Simulation summary

DFT-r2SCAN gives Zr2NbGe6 (space group C222) an energy above the hull (EAH) of 82 meV per atom, an atomization energy per atom of 5.02 eV atom⁻¹, a D(EF) of 0.29 per eV per atom, a bare Sommerfeld coefficient of 6.12 mJ/(mol K²) and a crystal density of 7.54 g/cm³. r²SCAN+rVV10 predicts that Sr2CaSe3 (strontium calcium selenide) (space group Immm, no. 71) has a S_vib(50 K) of 25.8 J/(mol K), a S_vib(100 K) of 85.2 J/(mol K), a S_vib(200 K) of 173.4 J/(mol K), a S_vib(298 K) of 230.4 J/(mol K), a S_vib(600 K) of 333.0 J/(mol K) and a S_vib(1000 K) of 409.2 J/(mol K). DFT-r2SCAN gives Mg8Au2In3 intermetallic (space group Cmmm, no. 65) an energy above the hull (EAH) of 41 meV per atom, an atomization energy per atom of 2.41 eV atom⁻¹, a D(EF) of 0.35 per eV per atom, a bare Sommerfeld coefficient of 10.9 mJ/(mol K²), a crystal density of 5.18 g/cm³ and a formation energy with SOC of -0.286 eV atom⁻¹. r²SCAN+U predicts that SrZnMn(PO4)2 (space group P-1, no. 2) has a S_vib(50 K) of 18 J/(mol K), a S_vib(100 K) of 68 J/(mol K), a S_vib(200 K) of 165 J/(mol K), a S_vib(298 K) of 246 J/(mol K), a S_vib(600 K) of 426 J/(mol K) and a S_vib(1000 K) of 578 J/(mol K). DFT-r2SCAN predicts that SrPd2Sb (space group Pna21) has an energy above the hull (EAH) of 0.0 meV per atom, an atomization energy per atom of 3.99 eV atom⁻¹, a D(EF) of 0.25 per eV per atom, a bare Sommerfeld coefficient of 2.32 mJ/(mol K²), a crystal density of 7.86 g/cm³ and a formation energy with SOC of -0.846 eV atom⁻¹. PET-OMAD-S (machine-learned potential) gives ordered NiGa0.5Al0.5 (space group P4/mmm, no. 123) a wavenumber of the lowest-lying optical phonon at the Brillouin zone centre (negative if imaginary) of 154.8 cm⁻¹, a direction-averaged CLTE at 300 K of 16.34 ×10⁻⁶ K⁻¹, a Grüneisen constant γ at 300 K of 2.335, an isobaric heat capacity at 300 K of 47.74 J/(mol K) and an entropy at 298.15 K of 61.98 J/(mol K). DFT-r2SCAN predicts that Ga-alloyed Au3Zn (Ga site fraction 2/8 on the Zn sublattice) has a relative volume change upon formation from the pure elements of -1.90 %, a formation enthalpy of -0.129 eV/atom and an energy above the convex hull of competing phases of 0.011 eV/atom. PBEsol+DMFT predicts that a (1 0 0) slab of YFeGe (yttrium iron germanide) (space group I4/mmm, no. 139) (film thickness 4.0 Å) has an electronic heat capacity coefficient of 27.231 mJ/(mol K²).